According to r2SCAN+rVV10, SrY2Se3 [P-3m1] has a resistivity times mean free path along worst axis of 74.7 ×10⁻¹⁶ Ω m².

At the r²SCAN level, BaLa2Zn [P4/mmm] shows a resistivity times mean free path along worst axis of 47.8 ×10⁻¹⁶ Ω m².

According to r²SCAN, CaLaCo [Cmcm] has a resistivity times mean free path along worst axis of 45.4 ×10⁻¹⁶ Ω m².

According to r²SCAN, LaMgCdGe2 [I-4m2] has a resistivity times mean free path along worst axis of 24.2 ×10⁻¹⁶ Ω m².

At the r²SCAN level, Y2B5 [C2/c] shows a resistivity times mean free path along worst axis of 46.2 ×10⁻¹⁶ Ω m².

According to r²SCAN, LaTaNbGe2 [I-4m2] has a resistivity times mean free path along worst axis of 55.7 ×10⁻¹⁶ Ω m².

According to r²SCAN, Ba2Pt3Ga5 [Ibam] has a resistivity times mean free path along worst axis of 45.0 ×10⁻¹⁶ Ω m².

According to r²SCAN, BaMgAgSn2 [I-4m2] has a resistivity times mean free path along worst axis of 33.3 ×10⁻¹⁶ Ω m².